Q: What does r2SCAN+U+rVV10 give for W2OF8 (P1)?
A: The Cv(50 K) is 57 J/(mol K), the Cv(100 K) is 117 J/(mol K), the Cv(200 K) is 184 J/(mol K), the Cv(298 K) is 219 J/(mol K), the Cv(600 K) is 256 J/(mol K) and the Cv(1000 K) is 267 J/(mol K).

Q: What does DFT (r2SCAN) give for Ba5Ru2O10 (C2221)?
A: The Cv(50 K) is 102 J/(mol K), the Cv(100 K) is 199 J/(mol K), the Cv(200 K) is 304 J/(mol K), the Cv(298 K) is 355 J/(mol K), the Cv(600 K) is 403 J/(mol K) and the Cv(1000 K) is 416 J/(mol K).

Task: estimate the r2SCAN+rVV10 result for Ba2CaAl2P4 (C2/m).
Answer: Cv(50 K) 53.1 J/(mol K), Cv(100 K) 117.9 J/(mol K), Cv(200 K) 181.8 J/(mol K), Cv(298 K) 202.5 J/(mol K), Cv(600 K) 218.7 J/(mol K) and Cv(1000 K) 222.3 J/(mol K)

Task: estimate the r2SCAN+rVV10 result for Sr3TaAs3O (Pnma).
Answer: Cv(50 K) 71.2 J/(mol K), Cv(100 K) 131.2 J/(mol K), Cv(200 K) 171.2 J/(mol K), Cv(298 K) 184.8 J/(mol K), Cv(600 K) 195.2 J/(mol K) and Cv(1000 K) 197.6 J/(mol K)

Q: What does r2SCAN+rVV10 give for gold monosulfide (AuS) (C2/m)?
A: The Cv(50 K) is 17.8 J/(mol K), the Cv(100 K) is 28.0 J/(mol K), the Cv(200 K) is 40.6 J/(mol K), the Cv(298 K) is 45.2 J/(mol K), the Cv(600 K) is 48.6 J/(mol K) and the Cv(1000 K) is 49.4 J/(mol K).

Task: estimate the DFT (r2SCAN) result for SrAl2TeO6 (C2/c).
Answer: Cv(50 K) 28 J/(mol K), Cv(100 K) 75 J/(mol K), Cv(200 K) 142 J/(mol K), Cv(298 K) 181 J/(mol K), Cv(600 K) 226 J/(mol K) and Cv(1000 K) 240 J/(mol K)

Q: What does r2SCAN+rVV10 give for BiAs2S4 (P1)?
A: The Cv(50 K) is 58.8 J/(mol K), the Cv(100 K) is 106.4 J/(mol K), the Cv(200 K) is 147.7 J/(mol K), the Cv(298 K) is 161.0 J/(mol K), the Cv(600 K) is 170.8 J/(mol K) and the Cv(1000 K) is 173.6 J/(mol K).

Q: What does r2SCAN+U give for Zn2MnO4 (P4322)?
A: The Cv(50 K) is 16.1 J/(mol K), the Cv(100 K) is 49.0 J/(mol K), the Cv(200 K) is 102.9 J/(mol K), the Cv(298 K) is 132.3 J/(mol K), the Cv(600 K) is 161.7 J/(mol K) and the Cv(1000 K) is 170.1 J/(mol K).

Task: estimate the r2SCAN+rVV10 result for Sr2SiTe2S2 (P21/m).
Answer: Cv(50 K) 70.0 J/(mol K), Cv(100 K) 114.8 J/(mol K), Cv(200 K) 148.4 J/(mol K), Cv(298 K) 161.0 J/(mol K), Cv(600 K) 170.8 J/(mol K) and Cv(1000 K) 172.9 J/(mol K)

Q: What does r2SCAN+U give for La2Ni2O5 (P42/m)?
A: The Cv(50 K) is 26.1 J/(mol K), the Cv(100 K) is 72.9 J/(mol K), the Cv(200 K) is 144.0 J/(mol K), the Cv(298 K) is 179.1 J/(mol K), the Cv(600 K) is 211.5 J/(mol K) and the Cv(1000 K) is 219.6 J/(mol K).

Task: estimate the DFT (r2SCAN) result for BaRhTeO6 (P312).
Answer: Cv(50 K) 34.2 J/(mol K), Cv(100 K) 72.9 J/(mol K), Cv(200 K) 133.2 J/(mol K), Cv(298 K) 169.2 J/(mol K), Cv(600 K) 207.0 J/(mol K) and Cv(1000 K) 217.8 J/(mol K)

Task: estimate the DFT (r2SCAN) result for CoAs2 (P21/c).
Answer: Cv(50 K) 10.2 J/(mol K), Cv(100 K) 36.0 J/(mol K), Cv(200 K) 60.6 J/(mol K), Cv(298 K) 67.8 J/(mol K), Cv(600 K) 72.9 J/(mol K) and Cv(1000 K) 74.1 J/(mol K)